{"formula": "VCr₂Ru₅", "sg": "Fmm2", "xc": "r2SCAN", "modulus of rigidity [GPa]": 114, "elastic modulus (E) [GPa]": 297, "Poisson's ratio σ": 0.30, "ρ [g/cm³]": 10.3, "bulk modulus of elasticity [GPa]": 252, "universal anisotropy index (5G_V/GR + KV/KR − 6)": 0.15}
{"formula": "CaTi₂WO₈", "sg": "C2/m", "xc": "r2SCAN", "modulus of rigidity [GPa]": 61.4, "elastic modulus (E) [GPa]": 150, "Poisson's ratio σ": 0.22, "ρ [g/cm³]": 5.14, "bulk modulus of elasticity [GPa]": 46.8, "universal anisotropy index (5G_V/GR + KV/KR − 6)": 6.8}
{"formula": "BaPdBi", "sg": "Pnma", "xc": "PBEsol", "modulus of rigidity [GPa]": 22, "elastic modulus (E) [GPa]": 57}
{"formula": "C₁₃H₁₉NO₄", "sg": "P2₁", "xc": "r2SCAN+rVV10", "modulus of rigidity [GPa]": 8.3, "elastic modulus (E) [GPa]": 21.2, "Poisson's ratio σ": 0.27, "ρ [g/cm³]": 1.43, "bulk modulus of elasticity [GPa]": 14.9, "universal anisotropy index (5G_V/GR + KV/KR − 6)": 1.1}
{"formula": "ZrCrMn", "sg": "Pm", "xc": "r2SCAN", "modulus of rigidity [GPa]": 66, "elastic modulus (E) [GPa]": 158}
{"formula": "Ag₆ZnSn", "sg": "Amm2", "xc": "r2SCAN", "modulus of rigidity [GPa]": 21.1, "elastic modulus (E) [GPa]": 58.9, "Poisson's ratio σ": 0.40, "ρ [g/cm³]": 9.76, "bulk modulus of elasticity [GPa]": 94.0, "universal anisotropy index (5G_V/GR + KV/KR − 6)": 4.1}
{"formula": "KNd₂CuS₄", "sg": "Cmcm", "xc": "r2SCAN", "modulus of rigidity [GPa]": 29.8, "elastic modulus (E) [GPa]": 75.2, "Poisson's ratio σ": 0.26, "ρ [g/cm³]": 4.37, "bulk modulus of elasticity [GPa]": 52.0, "universal anisotropy index (5G_V/GR + KV/KR − 6)": 0.34}
{"formula": "BaCuSb", "sg": "P6̄m2", "xc": "r2SCAN+rVV10", "modulus of rigidity [GPa]": 32.9, "elastic modulus (E) [GPa]": 81.3, "Poisson's ratio σ": 0.24, "ρ [g/cm³]": 6.23, "bulk modulus of elasticity [GPa]": 50.5, "universal anisotropy index (5G_V/GR + KV/KR − 6)": 0.13}
{"formula": "Ti₃Mn₈In", "sg": "Cm", "xc": "r2SCAN", "modulus of rigidity [GPa]": 74.9, "elastic modulus (E) [GPa]": 167, "Poisson's ratio σ": 0.12, "ρ [g/cm³]": 6.51, "bulk modulus of elasticity [GPa]": 72.2, "universal anisotropy index (5G_V/GR + KV/KR − 6)": 0.09}
{"formula": "Sr₃LaAl₈", "sg": "R3m", "xc": "r2SCAN", "modulus of rigidity [GPa]": 42.9, "elastic modulus (E) [GPa]": 103, "Poisson's ratio σ": 0.20, "ρ [g/cm³]": 3.69, "bulk modulus of elasticity [GPa]": 56.2, "universal anisotropy index (5G_V/GR + KV/KR − 6)": 0.00}
{"formula": "BaSrAg₂In₂", "sg": "P3̄m1", "xc": "r2SCAN", "modulus of rigidity [GPa]": 13.7, "elastic modulus (E) [GPa]": 36.4, "Poisson's ratio σ": 0.33, "ρ [g/cm³]": 6.06, "bulk modulus of elasticity [GPa]": 32.3, "universal anisotropy index (5G_V/GR + KV/KR − 6)": 0.62}
{"formula": "WPt₃Zn₂", "sg": "P4/mmm", "xc": "r2SCAN", "modulus of rigidity [GPa]": 92.8, "elastic modulus (E) [GPa]": 244, "Poisson's ratio σ": 0.32, "ρ [g/cm³]": 17.1, "bulk modulus of elasticity [GPa]": 221, "universal anisotropy index (5G_V/GR + KV/KR − 6)": 0.57}